According to HSE06+D3(BJ), Al4Se3SH4 in P1 has a conventional cell volume of 238.5 Å³ and a number of formula units Z of 1.
At the r²SCAN+rVV10 level, CsRbHBr3 in Cmcm shows a unit cell volume (Z = 4) of 926.4 Å³.
According to GGA-PBE, MoP in P-6m2 has a unit-cell volume of 29.11 Å³ and a number of atoms in the cell of 2.
According to MACE-MPA-0 (machine-learned potential), VMoO5 in Cm has a volume of the conventional unit cell (Z = 2) of 182.3 Å³ and a volume per atom of 13.02 Å³.